r2SCAN gives hexagonal CaYPd4Ga2 [P-6m2] a calculated band gap of 0.00 eV.
r2SCAN gives Ba2GdNbO6 [I4/m] a mean on site force constant (Ba) of 87 N/m, a mean on site force constant (Gd) of 239 N/m, a mean on site force constant (Nb) of 413 N/m and a mean on site force constant (O) of 150 N/m.
r2SCAN gives orthorhombic SrMg2O3 [Immm] a rms displacement along one axis at 298 K (Sr) of 0.081 Å, a rms displacement along one axis at 298 K (Mg) of 0.067 Å and a rms displacement along one axis at 298 K (O) of 0.077 Å.
an independent-particle absorption spectrum (r²SCAN+rVV10, shifted to HSE06's gap) predicts that monoclinic InTeS [P2_1/c] has a calculated height of the onset of absorption above the band gap of 0.61 eV, a birefringence at 589 nm of 1.834 and a refractive index at 589 nm of 4.51.
Meep, on r²SCAN gives orthorhombic TbMnSi [Pnma] a contrast of the mask's dense lines of 94.5 % and a mask's difference in best focus between two pitches of 7.1 nm.
r2SCAN gives CuSO4 [Pnma] a formation energy of -1.22 eV/atom. In experiments on CuSO4 (Pnma), the formation enthalpy is -771.4 kJ/mol (298 K).
HSE06 predicts that rhombohedral Sr2CoCu [R3m] (remark: doubtful) has a lowest optical phonon at the zone centre (negative if imaginary) of 64.29 cm⁻¹.
r²SCAN+rVV10 predicts that monoclinic CuTa2S6 [C2/m] has a net magnetic moment of 0.00 μB/atom.
r2SCAN predicts that tetragonal MgHf2Ni2 [P4/mbm] has a formation energy of -0.37 eV/atom.
r²SCAN+U predicts that hexagonal gallium iron oxide [P6_3/mmc] has a magnetisation with spins free to turn of 0.00 T and a net moment per magnetic atom with spins free to turn of 0.00 μB.
r2SCAN gives monoclinic Rb3TlO3 [P2_1/c] a bulk over shear modulus of 3.29, a longitudinal sound speed of 2.99 km/s, a transverse sound speed of 1.39 km/s, a mean sound speed of 1.57 km/s, a Debye temperature of 164 K and a minimum lattice thermal conductivity of 0.40 W/(m K).
r2SCAN gives Sc4TiCo5 [P4/mmm] a resistivity times mean free path along worst axis of 21.6 ×10⁻¹⁶ Ω m² and a spin polarisation of current of 51 %.
r²SCAN with HSE06 band edges gives V_Sb in orthorhombic IrSbS [Pbca] (Δμ at the growth limit of lowest defect ΔH_f) (remark: further charges may be stable) a formation energy with Fermi level in mid gap of 3.72 eV.
r2SCAN predicts that trigonal Co3Be2Si [P-3m1] has an interband ε2 (3 eV) of 14 and an interband ε2 (5 eV) of 3.4.
HSE06 predicts that In_Si in a-Si42.86N57.14 (at.%) (site average) (remark: this method missed its lab check in oxides; a learned potential made the glass; only 3 of 6 sites gave a value) has a vertical level above valence band (charge -3 to -2) of 1.82 eV and a vertical level below conduction band (charge -3 to -2) of 2.44 eV.
PBEsol predicts that a film, in (100) orientation, of LuAu3 (thickness ≈ 7 Å, Pd substituted for the outermost Au) has a density of states within about 0.2 eV of the Fermi level of 0.389 states/eV per atom.
HSE06 gives Rb4NaCr3Br12 [Im-3m] a calculated gap of one spin of 4.87 eV.
r²SCAN+rVV10 with HSE06 band edges predicts that tetragonal zinc tin phosphide (110) on top of tetragonal AlInP2 (100) [zincblende (110)] (remark: not checked against measurements) has a valence offset (film less substrate) of 0.31 eV and a conduction offset (film less substrate) of -0.16 eV.
r²SCAN + SOC gives cubic HfCoRhIn [F-43m] an orbital moments (spins along c, Co) of 0.066 μB, an orbital moments (spins along c, Rh) of 0.021 μB and an orbital moments (spins along a, Co) of 0.063 μB.
r²SCAN shifted to the HSE06 gap + SOC gives monoclinic Tl2YBiSe4 [P2/m] a calculated onset above band gap of 0.65 eV, an onset of direct absorption at 10 per μm of 1.65 eV, a direct absorption at 589 nm of 23 per μm and an efficiency of an ideal solar cell 0.5 μm thick by direct absorption of 5.6 %.
DD-RSH-CAM gives interstitial Ba in BaCaO2 [Pnma] (remark: further charges may be stable) a transition level above valence band (+1/0) of 5.01 eV and a transition level below conduction band (+1/0) of 0.65 eV.
r²SCAN and r²SCAN+rVV10 predicts that tetragonal SnSiSe4 [P-42c] (remark: signs depend on the cell's orientation) has a Pockels coefficient (r41) of -3.58 pm/V and a Pockels coefficient (r63) of -2.83 pm/V.
r2SCAN predicts that tetragonal ZrCo3Al2 [P4/mmm] has a nearest neighbours (Co–Al) of 2.51 Å and a nearest neighbours (Zr–Co) of 2.70 Å.
HSE06 predicts that tetragonal LiEuCu2F8 [I422] has a calculated band gap of 4.16 eV.
r²SCAN+rVV10 predicts that tetragonal Ba2Sc2Bi2P [I4/mmm] has a shear modulus of 26.8 GPa, a Young's modulus of 66.9 GPa, a Poisson ratio of 0.25, a density of 6.04 g/cm³, a hydrostatic bulk modulus of 43.3 GPa and a universal anisotropy index of 1.7.
r²SCAN with HSE06 band edges gives the interface between ScPd3 and 3C-SiC (110) (remark: this method failed its lab check) an electron barrier of 0.63 eV and a hole barrier of 1.59 eV.
r²SCAN+U+rVV10 predicts that monoclinic Cu2PtF6 [C2/c] has a states at Fermi level with spin-orbit coupling of 0.27 per eV per atom.
r2SCAN gives tetragonal Y2PdAl8 [P4/mmm] an interband ε2 (3 eV) of 20 and an interband ε2 (5 eV) of 8.3.
r²SCAN+rVV10 gives monoclinic K8Au2O3 [C2/m] an electrons per atom (filled shells, K 3p) of 6.0, a band centre from the valence band top (filled shells, K 3p) of -13.40 eV, an electrons per atom (filled shells, Au 5d) of 9.9, a band centre from the valence band top (filled shells, Au 5d) of -3.11 eV, an electrons per atom (filled shells, O 2p) of 5.3 and a band centre from the valence band top (filled shells, O 2p) of -0.23 eV.
r²SCAN+rVV10 gives tetragonal YInBi [I4/mmm] an absorption of a small sphere in water (400 to 700 nm) of 15 μm²/μm³ and an absorption of a small sphere in water (700 to 1350 nm) of 4.4 μm²/μm³.
r2SCAN gives CaRuInGe2 [P21/m] a density of 6.41 g/cm³, an energy above competing phases of 68 meV/atom, a cohesive energy of 4.13 eV/atom and a states at Fermi level of 0.32 per eV per atom.
r²SCAN+U gives σ-Ni2P2O7 [P21/c] a Curie Weiss temperature of -11 K.